Within r²SCAN+rVV10, BaGa₂SiS₆ in P1 is found to have a ΔHf of -1.2 eV atom⁻¹.
SrCu in P6/mmm was studied in r2SCAN, where its ΔHf equals 0.0 eV atom⁻¹.